Calculations on Sr2CaIn2As4 (C2/m, monoclinic) with r2SCAN + spin-orbit coupling (remark: The undoped crystal's own electrons and holes change the coefficient by 10 μV/K or more up to 10¹⁸ per cm³ at 600 K and up to 10¹⁹ at 900 K, and the second set's often at heavier doping and lower temperature too. Those values, of which some even have their sign reversed, hang on the gap, and on giving electrons and holes the same relaxation time. r2SCAN usually makes a gap too narrow. HSE06 gives these bands a gap of 0.73 eV) yield an electrical conductivity per relaxation time σ/τ of the undoped material in its most conductive direction at 300 K of 0.00044 ×10¹⁸ per Ω m s, an electrical conductivity per relaxation time σ/τ of the undoped material in its most conductive direction at 600 K of 0.11 ×10¹⁸ per Ω m s, an electrical conductivity per relaxation time σ/τ of the undoped material in its most conductive direction at 900 K of 0.91 ×10¹⁸ per Ω m s, a relaxation-time-normalized conductivity at 300 K (undoped, second-highest principal value) of 0.00033 ×10¹⁸ per Ω m s, a relaxation-time-normalized conductivity at 600 K (undoped, second-highest principal value) of 0.079 ×10¹⁸ per Ω m s and a relaxation-time-normalized conductivity at 900 K (undoped, second-highest principal value) of 0.62 ×10¹⁸ per Ω m s.